Computed values

| crystal | symmetry | method | root-mean-square Fermi velocity [10⁵ m/s] | plasma frequency along a [eV] | plasma frequency along b [eV] | plasma frequency along c [eV] |
|---|---|---|---|---|---|---|
| scandium polonide | P6_3/mmc | r²SCAN | 3.47 | 2.00 | 2.00 | 3.85 |